First-principles data

HSE06 with spin–orbit coupling gives hole transport in paraelectric antimony sulfide iodide a Seebeck coefficient at 600 K and a carrier concentration of 1e+18 cm⁻³ of 709 uV/K, a Seebeck coefficient at 600 K and a carrier concentration of 1e+19 cm⁻³ of 510 uV/K, a Seebeck coefficient at 600 K and a carrier concentration of 1e+20 cm⁻³ of 315 uV/K and a Seebeck coefficient at 600 K and a carrier concentration of 1e+21 cm⁻³ of 142 uV/K.